With r²SCAN+U, we obtain for Bi2FeO6 in P321, No. 150 (remark: has imaginary modes; may be too low, without LO-TO splitting) a highest phonon frequency of 599 cm-1.
With r²SCAN+rVV10, we obtain for Ag3CuI4 in I-42m, No. 121 a highest phonon frequency of 145 cm-1, a highest longitudinal phonon frequency at gamma of 145 cm-1, a mean phonon frequency of 84 cm-1, a Debye temperature of the mean phonon frequency of 160 K, a widest phonon gap of 8 cm-1 and a zero point energy of 15.6 meV/atom.